When Fm-3m NiO(100) on Fd-3m ZnGa2O4(100) is calculated with r2SCAN+rVV10, the W_sep is 1.36 J/m2, the shortest distance across the interface is 1.92 Å and the interface dipole is -0.83 eV.
We ran r2SCAN+rVV10 shifted to the HSE06 gap on Tl3Bi2InS6 (C2/m) and found that its refractive index extrapolated to infinite wavelength is 3.34, its clamped-ion dielectric permittivity ε(∞) is 11.2, its index of refraction at 589 nm is 4.13, its optical anisotropy Δn in the long-wavelength limit is 0.118, its Δn at 589 nm is 0.287 and its direct optical absorption onset E_onset at 1 μm⁻¹ is 1.75 eV.
We ran r2SCAN on SrMg2(PO4)2 (P-3) and found that its one-dimensional rms displacement of Sr atoms at 298 K is 0.106 Å, its one-dimensional rms displacement of Mg atoms at 298 K is 0.097 Å, its one-dimensional rms displacement of P atoms at 298 K is 0.088 Å and its one-dimensional rms displacement of O atoms at 298 K is 0.123 Å.
When EuVF6 (R-3) is calculated with r2SCAN+U, the L* (CIELAB colour) is 25, the CIELAB a* (+ red, − green) is 0.00, the colour coordinate b* is -2 and the C*ab is 2.